{"compound": "Sc3TaSn2", "space_group": "P-3m1", "method": "DFT-r2SCAN", "unit cell volume [Å³]": 127.4, "number of atoms in the cell": 6}
{"compound": "GeMn2F6", "space_group": "P-31m", "method": "DFT-PBEsol", "cell volume V [Å³]": 122.3, "number of formula units Z": 1}
{"compound": "CuInSe2", "space_group": "P-4m2", "method": "PET-MAD-S 1.6 (machine-learned potential)", "volume of the conventional unit cell [Å³]": 98.31, "number of formula units Z": 1}
{"compound": "α-quartz O2Si", "method": "DFT-PBEsol", "conventional cell volume [Å³]": 115.3, "number of formula units Z": 3}
{"compound": "Pb2GeSiO8", "space_group": "Cmm2", "method": "DFT-PBE", "unit-cell volume (24 atoms) [Å³]": 283.1, "volume per atom [Å³]": 11.80}
{"compound": "SnHg2MgTe4", "space_group": "I-4", "method": "MACE-MPA-0 (machine-learned potential)", "unit cell volume (Z = 2) [Å³]": 630.1}
{"compound": "AgCo3Nb2", "space_group": "No. 166", "method": "DFT-PBE", "unit cell volume (hexagonal axes) [Å³]": 256.8, "number of atoms in the cell": 18}
{"compound": "AsSn", "space_group": "No. 12", "method": "r2SCAN+rVV10", "unit-cell volume [Å³]": 669.4, "number of atoms in the cell": 24, "volume per atom [Å³]": 27.89}
{"compound": "KO2PdRb", "space_group": "No. 12", "method": "DFT-HSE06", "unit cell volume (Z = 4) [Å³]": 343.9}
{"compound": "c-BN", "method": "SCAN", "unit cell volume [Å³]": 46.94, "number of formula units Z": 4, "volume per atom [Å³]": 5.868}
{"compound": "CuPtScSn", "space_group": "No. 216", "method": "DFT-HSE06", "unit cell volume [Å³]": 272.3, "number of atoms in the cell": 16, "volume per atom [Å³]": 17.02}
{"compound": "KCa2PdH5", "space_group": "I4/mcm", "method": "DFT-r2SCAN", "unit-cell volume (36 atoms) [Å³]": 499.0, "volume per atom [Å³]": 13.86}
{"compound": "Ag2LaSe4Y", "space_group": "No. 10", "method": "DFT-r2SCAN", "unit cell volume (8 atoms) [Å³]": 201.5}
{"compound": "N", "space_group": "No. 2", "method": "BEEF-vdW", "volume of the unit cell [Å³]": 86.09, "number of atoms in the cell": 4, "volume per atom [Å³]": 21.52}
{"compound": "GaPd2Sc3", "space_group": "No. 123", "method": "DFT-r2SCAN", "conventional cell volume (6 atoms) [Å³]": 109.1}
{"compound": "F11Rb7V2", "space_group": "No. 65", "method": "r2SCAN+U", "cell volume (40 atoms) [Å³]": 778.4}
{"compound": "Ca(OH)2", "space_group": "P-3m1", "method": "DFT-r2SCAN", "unit cell volume (5 atoms) [Å³]": 53.80, "volume per atom [Å³]": 10.76}
{"compound": "B20 MnSi", "space_group": "No. 198", "method": "r2SCAN+D4", "unit cell volume (Z = 4) [Å³]": 93.68}
{"compound": "LuNaSSe", "space_group": "No. 109", "method": "PET-MAD-S 1.6 (machine-learned potential)", "unit cell volume [Å³]": 358.5, "number of atoms in the cell": 16}
{"compound": "CMg2SbSc", "space_group": "No. 123", "method": "LAK", "unit-cell volume (5 atoms) [Å³]": 89.35, "volume per atom [Å³]": 17.87}
{"compound": "CuIn4IrSr2", "space_group": "No. 38", "method": "PET-OMat-S (machine-learned potential)", "cell volume V [Å³]": 395.7, "number of formula units Z": 2}
{"compound": "Co2B", "space_group": "I4/mcm", "method": "DFT-PBEsol", "cell volume [Å³]": 100.3, "number of atoms in the cell": 12}
{"compound": "kesterite Cu2S4SnZn", "method": "DFT (LDA)", "cell volume (Z = 2) [Å³]": 302.1}
{"compound": "Sr3SeTe2", "space_group": "P-3m1", "method": "PET-OMAD-S (machine-learned potential)", "volume of the unit cell (Z = 1) [Å³]": 202.9}